Simulation summary

Calculations on orthorhombic barium copper oxide Ba4CuO4 (Cmc21, #36) with DFT (r2SCAN) yield a total spin moment of 0.00 μB per formula unit.
With DFT (r2SCAN), we obtain for MgV2B6 (R-3m) a total moment μ_tot of 0.00 μB per formula unit.
Calculations on FeGe2 (I4/mcm) with TM (remark: other calculations of this phase find no net moment) yield a total spin moment of 1.32 μB per formula unit.
With DFT (r2SCAN), we obtain for monoclinic magnesium zirconium oxide MgZr2O5 (C2/m, #12) a total spin moment of 0.00 μB per formula unit.
Calculations on orthorhombic titanium iridium germanide TiIrGe (Pnma, #62) with DFT (r2SCAN) yield a total spin moment of 0.00 μB/formula unit.
With rVV10+SOC, we obtain for trigonal MnMo2S2Se4 (P3m1, #156) (remark: not the ground state; doubtful: the run may have ended in a false, metastable or unconverged electronic or spin state) a net magnetisation per formula unit of 1.80 μB.
Calculations on tetragonal AgCaFTe (P4/nmm, #129) with DFT (r2SCAN) yield a total magnetic moment of 0.00 μB/formula unit.
With DFT (r2SCAN), we obtain for Hf3Os2AgBi (I4/mmm) a total magnetic moment of 0.00 μB per formula unit.
Calculations on orthorhombic strontium oxide SrO2 (Pnma, #62) with r2SCAN+rVV10 yield a total magnetic moment of 0.00 μB/formula unit.
Calculations on AlB2-type CaGa2 (P6/mmm, #191) with DFT (r2SCAN) yield a total moment μ_tot of 0.00 μB per formula unit.
Calculations on B2 FeRh (Pm-3m) with DFT-PBE yield a total magnetic moment of 4.19 μB per formula unit.
Calculations on tetragonal uranium arsenide UAs2 (P4/nmm, #129) with MS2 yield a magnetic moment per formula unit of 1.6 μB.
Calculations on orthorhombic lanthanum manganese germanide LaMnGe2 (Cmcm, #63) with DFT (r2SCAN) yield a magnetic moment per formula unit of 0.00 μB.
With DFT-PBEsol, we obtain for trigonal Au-Co-In compound Au3CoIn2 (P3m1, #156) (remark: another spin order may be lower) a total magnetic moment of 1.43 μB/formula unit.
With r2SCANh, we obtain for triclinic Ag16Al15BiS24Se8 (P1, #1) a net magnetic moment of 0.00 μB/formula unit.
Calculations on AgBiBr4 (P2/m) with r2SCAN+rVV10 yield a magnetic moment per formula unit of 0.00 μB.
Calculations on hexagonal barium manganese oxide BaMnO3 (P63mc, #186) with r2SCAN+U (remark: in its own antiferromagnetic order) yield a total spin moment of 0.00 μB/formula unit.
With DFT (r2SCAN), we obtain for LiZr2S4 (Fd-3m) a magnetic moment of 0.00 μB/formula unit.
With DFT (r2SCAN), we obtain for cubic Mn-Rh-Cu-Sn compound MnRhCuSn (F-43m, #216) a net moment per formula unit of 4.15 μB.
Calculations on monoclinic copper hafnium fluoride CuHfF2 (P2, #3) with DFT (r2SCAN) (remark: the magnetic order is undecided) yield a magnetic moment of 0.09 μB per formula unit.
With PBE+U, we obtain for MgMnB3O7 (Cmme) (remark: another spin order may be lower) a total magnetic moment of 4.00 μB/formula unit.
Calculations on trigonal manganese gallium sulfide MnGa2S4 (P-3m1, #164) with rVV10+SOC (remark: not the ground state) yield a net magnetisation per formula unit of 4.92 μB.
With HSE06+D3, we obtain for monoclinic hafnium titanium sulfide HfTiS6 (Pm, #6) a magnetic moment of 0.00 μB per formula unit.
Calculations on tetragonal silver beryllium tin sulfide Ag2BeSnS4 (I-4, #82) with DFT (r2SCAN) yield a magnetic moment of 0.00 μB per formula unit.